Calculated properties

- orthorhombic CuAsN₂ (Fdd2), I-4 ordering: r2SCAN median optical excitation energy 3.785 eV, ΔE relative to the I-42d configuration 0.000 meV atom⁻¹
- orthorhombic lanthanum bismuth indium oxide (LaBiIn₂O₆) (Pmn2₁), (010) in-plane biaxial strain of -1%: r2SCAN median optical excitation energy 7.281 eV